Simulation summary

Calculations on Sr4BiI5 (C2/m) with hybrid DFT (HSE06) yield a calculated direct band gap of 2.02 eV, a calculated band gap with SOC of 1.67 eV and a calculated lowest direct bandgap including spin-orbit interaction of 1.73 eV.
With GW (G0W0 from HSE06), we obtain for CoMnS2 (P-4m2) a calculated direct band gap of 2.47 eV, a calculated band gap with SOC of 1.55 eV, an abs(E_VBM↑ − E_VBM↓) of 0.86 eV, a magnitude of the conduction-band-edge exchange splitting of 0.96 eV, a quasiparticle renormalization factor Z at the VBM of 0.75 and a Z(CBM) of 0.71.